Calculations on a (101)-oriented surface of Ni₂LuSi₂ in I4/mmm, no. 139 (outermost layer a half-occupied layer of Lu, subsurface Ni) with r2SCAN yield a γ_surf of 2.0 J/m2.

With r2SCAN, we obtain for a (023)-oriented surface of Zr₃S in Cmcm, no. 63 a γ_surf of 1.6 J/m2.